hexagonal Al2SnN in P63/mmc | r²SCAN | density of states within about 0.2 eV of the Fermi energy 0.250 states/eV per atom
tetragonal SnPb3S8 in P422 | HSE (remark: doubtful: it includes the strain energy of another functional's geometry) | E_f -0.3 eV per atom
CoPd4Cu in P4/mmm | r2SCAN + SOC | μ₀M_spin 0.41 T
orthorhombic NiCrO4 (nickel(II) chromate) in Cmcm | r2SCAN+U | density of states effective mass for electrons 4.6 m0 | effective density of states in the conduction band at room temperature 2.5e+20 cm^-3 | energy separation to the next conduction band of the same spin 0.04 eV | hole effective mass 2.4 m0 | hole DOS mass m_dh 2.9 m0 | valence-band effective DOS at room temperature 1.3e+20 cm^-3
orthorhombic BaZnOS (barium zinc oxysulfide) in Cmcm, gap: HSE06, wavelength: 589, thickness: 500 | r2SCAN with independent particles and HSE06's gap, at long wavelengths | index of refraction n(λ → ∞) at the independent-particle level 2.14 | zero-frequency birefringence at the independent-particle level 0.150
tetragonal La8Rh5Ag in I-4 | r²SCAN | principal EFG component V_zz at the Ag site -9.32 ×10²¹ V/m² | (V_xx − V_yy)/V_zz at the Ag site 0.00
orthorhombic HfZr2Rh2PdAl3 in Amm2 | r²SCAN | orbital-resolved DOS at E_F for Hf 5d (eV⁻¹ per Hf atom) 0.51 | orbital-resolved DOS at E_F for Zr 4d (eV⁻¹ per Zr atom) 0.60 | orbital-resolved DOS at E_F for Rh 4d (eV⁻¹ per Rh atom) 0.38 | orbital-resolved DOS at E_F for Pd 4d (eV⁻¹ per Pd atom) 0.15 | orbital-resolved DOS at E_F for Al 3p (eV⁻¹ per Al atom) 0.39
tetragonal Hf8Bi in I4/mmm | r²SCAN | free-carrier plasma energy without interband screening 2.86 eV | smallest principal Drude plasma energy ħω_p 2.77 eV | ħω of the lowest plasmon 16.84 eV | solar absorptance at zero transmittance 43 % | daylight transmission at 10 nm thickness 23 % | width of the hyperbolic region 0.00 eV